Calculated properties

Crystal  Symmetry  Method  B0 [GPa]
βII-Li₂FeSiO₄  -  r2SCAN+U  98
Ti4AgAl5  P4/mmm  EAM (force field)  72
Cu₃Ga  P6₃/mmc  r²SCAN  150
TaNb₂V₂Mo  Cmmm  GGA-PBEsol  202
CaTaPd₆  P4/mmm  r²SCAN  149
SrErF₅  P2₁/c  r2SCAN+rVV10  85
TiPt6Sn  P4/mmm  GGA-PBEsol  245
W₃Mo₃SnGe  R3  PET-MAD-S 1.6 (machine-learned potential)  221
C₈H₆Cl₃NO  Pc  r2SCAN+rVV10  14
Zr₄CAs₂N  P3̄m1  r²SCAN  174
BaPt₃In₄  P4/mmm  r²SCAN  90
Ba₅SrZn₄  P4/mmm  r²SCAN  18
Rh₅Pt  Cmmm  r²SCAN  281
Sr₂TiWO₆  P1̄  r2SCAN+U  182
SrGa4Se7  C2/c  MACE-MPA-0+D3(BJ) (machine-learned potential)  30
Sr₃SnSe₄  Pmm2  r2SCAN+rVV10  45
Ti4AlN2  Cmcm  r²SCAN  185
YPd₅Au₂  I4/mmm  r²SCAN  150
Zr6CN  P-31c  r²SCAN  132
ScCuZnAl  F-43m  r²SCAN  107
TiTaB4  Immm  r²SCAN  291
BaSe₂F₁₀  C2/c  r2SCAN+rVV10  30
Ba₂Rh  P6₃mc  HSE  11
WIr₂Pt  Ama2  r²SCAN  352